{"formula": "UKO₃", "sg": "Pm3̄m", "case": "temperature: 300", "xc": "Boltzmann equation in the hybrid HSE06", "remark": "without scattering by spins", "direction-averaged lattice thermal conductivity κ_lat at 300 K from the HSE06 phonon BTE [W/m-K]": 6.55, "smallest principal value of the HSE06 BTE lattice thermal conductivity tensor at 300 K [W/m-K]": 6.55, "max-to-min anisotropy ratio of the phonon thermal conductivity at 300 K from HSE06 BTE calculations": 1.00}
{"formula": "AlZnGeN₃", "sg": "C222₁", "case": "temperature: 300", "xc": "Boltzmann equation in the hybrid HSE06", "direction-averaged lattice thermal conductivity κ_lat at 300 K from the HSE06 phonon BTE [W/m-K]": 62.16, "smallest eigenvalue of the HSE06 κ_l tensor at 300 K [W/m-K]": 56.8, "max-to-min anisotropy ratio of the phonon thermal conductivity at 300 K from HSE06 BTE calculations": 1.17, "HSE06-BTE average phonon linewidth normalized by frequency at 300 K [%]": 0.40, "HSE06 BTE fraction of phonon thermal conductivity arising from intermode tunneling at 300 K [%]": 0.55}
{"formula": "chalcopyrite ZnGeP₂", "case": "temperature: 300", "xc": "Boltzmann equation in the hybrid HSE06+D3", "direction-averaged lattice thermal conductivity κ_lat at 300 K from the HSE06 phonon BTE [W/m-K]": 48.74, "smallest principal value of the HSE06 BTE lattice thermal conductivity tensor at 300 K [W/m-K]": 48.73, "max-to-min anisotropy ratio of the phonon thermal conductivity at 300 K from HSE06 BTE calculations": 1.00, "HSE06-BTE average phonon linewidth normalized by frequency at 300 K [%]": 0.57, "HSE06 BTE fraction of phonon thermal conductivity arising from intermode tunneling at 300 K [%]": 0.41, "experiment": "thermal conductivity 0.35 W/(cm K) (chalcopyrite, single crystal)"}
{"formula": "MoO(SO4)", "sg": "P4/n", "case": "temperature: 300", "xc": "Boltzmann equation in the hybrid HSE06", "direction-averaged lattice thermal conductivity κ_lat at 300 K from the HSE06 phonon BTE [W/m-K]": 5.71, "smallest eigenvalue of the HSE06 κ_l tensor at 300 K [W/m-K]": 3.27, "κ_L,max/κ_L,min (HSE06, 300 K)": 2.1, "mode-averaged phonon linewidth normalized by frequency at 300 K with the HSE06 hybrid functional [%]": 2.0, "HSE06 BTE fraction of phonon thermal conductivity arising from intermode tunneling at 300 K [%]": 4.27}
{"formula": "IrNaO₂", "sg": "R3̄m", "case": "temperature: 300", "xc": "Boltzmann equation in the hybrid HSE06", "direction-averaged lattice thermal conductivity κ_lat at 300 K from the HSE06 phonon BTE [W/m-K]": 40.60, "smallest eigenvalue of the HSE06 κ_l tensor at 300 K [W/m-K]": 5.85, "κ_L,max/κ_L,min (HSE06, 300 K)": 9.9, "mode-averaged phonon linewidth normalized by frequency at 300 K with the HSE06 hybrid functional [%]": 0.9, "HSE06 BTE fraction of phonon thermal conductivity arising from intermode tunneling at 300 K [%]": 0.26}
{"formula": "MgSr₃Si₂O₈", "sg": "C2/c", "case": "temperature: 300", "xc": "Boltzmann equation in the hybrid HSE06", "direction-averaged lattice thermal conductivity κ_lat at 300 K from the HSE06 phonon BTE [W/m-K]": 1.73, "smallest principal value of the HSE06 BTE lattice thermal conductivity tensor at 300 K [W/m-K]": 1.63, "max-to-min anisotropy ratio of the phonon thermal conductivity at 300 K from HSE06 BTE calculations": 1.19, "HSE06-BTE average phonon linewidth normalized by frequency at 300 K [%]": 4.37, "HSE06 BTE fraction of phonon thermal conductivity arising from intermode tunneling at 300 K [%]": 33.82}
{"formula": "Be₃ZnSe₄", "sg": "P4̄3m", "case": "temperature: 300", "xc": "Boltzmann equation in the hybrid HSE06", "direction-averaged lattice thermal conductivity κ_lat at 300 K from the HSE06 phonon BTE [W/m-K]": 29.30, "smallest principal value of the HSE06 BTE lattice thermal conductivity tensor at 300 K [W/m-K]": 29.30, "max-to-min anisotropy ratio of the phonon thermal conductivity at 300 K from HSE06 BTE calculations": 1.00, "HSE06-BTE average phonon linewidth normalized by frequency at 300 K [%]": 0.45, "HSE06 BTE fraction of phonon thermal conductivity arising from intermode tunneling at 300 K [%]": 0.63}
{"formula": "MgHgSi2As4", "sg": "I-4", "case": "temperature: 300, grain: 50", "xc": "Boltzmann equation in the hybrid HSE06", "direction-averaged lattice thermal conductivity κ_lat at 300 K from the HSE06 phonon BTE [W/m-K]": 4.46, "smallest principal value of the HSE06 BTE lattice thermal conductivity tensor at 300 K [W/m-K]": 4.09, "max-to-min anisotropy ratio of the phonon thermal conductivity at 300 K from HSE06 BTE calculations": 1.13, "HSE06-BTE average phonon linewidth normalized by frequency at 300 K [%]": 1.18, "HSE06 BTE fraction of phonon thermal conductivity arising from intermode tunneling at 300 K [%]": 1.86, "κ_l,avg (HSE06, T = 300 K, grain size 50 nm) [W/m-K]": 1.8}
{"formula": "Mg₂SeS", "sg": "P4̄m2", "case": "temperature: 300", "xc": "Boltzmann equation in the hybrid HSE06", "direction-averaged lattice thermal conductivity κ_lat at 300 K from the HSE06 phonon BTE [W/m-K]": 20.28, "smallest principal value of the HSE06 BTE lattice thermal conductivity tensor at 300 K [W/m-K]": 17.38, "max-to-min anisotropy ratio of the phonon thermal conductivity at 300 K from HSE06 BTE calculations": 1.25, "HSE06-BTE average phonon linewidth normalized by frequency at 300 K [%]": 0.72, "HSE06 BTE fraction of phonon thermal conductivity arising from intermode tunneling at 300 K [%]": 0.40}
{"formula": "Gd₄CaON₄", "sg": "I4/m", "case": "temperature: 300", "xc": "Boltzmann equation in the hybrid HSE06", "remark": "without scattering by spins", "direction-averaged lattice thermal conductivity κ_lat at 300 K from the HSE06 phonon BTE [W/m-K]": 7.32, "smallest principal value of the HSE06 BTE lattice thermal conductivity tensor at 300 K [W/m-K]": 7.10, "max-to-min anisotropy ratio of the phonon thermal conductivity at 300 K from HSE06 BTE calculations": 1.09}